When Fe13Si2 (P-1) is calculated with DFT-r2SCAN, the ρλ product along the least favorable axis is 14.0 ×10⁻¹⁶ Ω m² and the transport spin polarization Pt is 67 %.
We ran DFT-r2SCAN on Ru1 Ta3 Zr2 (No. 194) and found that its unscreened Drude plasma frequency ħω_p is 3.10 eV, its lowest bare plasma energy over all polarisations is 2.66 eV, its energy of the lowest plasmon mode is 18.84 eV, its plasmonic FOM (−Re ε/Im ε) at 633 nm is 0.25, its percentage of solar radiation absorbed by an opaque slab is 38 % and its T_lum (film thickness 10 nm) is 18 %.
When Ru8 W1 (No. 139) is calculated with DFT-HSE06, the E_form is 0.12 eV atom⁻¹.
When RbNaAs2O6 (C2/c) is calculated with DFT-r2SCAN, the Eg (r2SCAN, no SOC) is 3.77 eV.
We ran r²SCAN with HSE06 band edges on a Cl atom occupying an O lattice site (Cl_{O}) in N2 O3 Zr3 (No. 8) (2a position (0.9, 0, 0.55), optimal growth conditions for forming this defect) and found that its energy of formation for net charge 0 with the electron chemical potential at the VBM is 2.25 eV and its energy of formation for net charge -1 with the electron chemical potential at the VBM is 5.84 eV.
We ran DFT-HSE06 on Pr2NCl3 (Ibam) (remark: 4f levels left out) and found that its calculated smallest direct band-gap energy Eg,dir is 4.44 eV.
We ran r²SCAN and r²SCAN+rVV10 on DyAl3Cl12 (P3112) (remark: signs depend on the cell's orientation) and found that its linear electrooptic coefficient r41 (ionic term) is 0.27 pm/V and its linear electrooptic coefficient r22 (ionic term) is 0.08 pm/V.
When Ag1 Ca2 O6 Ru1 (No. 146) is calculated with DFT-HSE06, the calculated band-gap energy is 1.06 eV.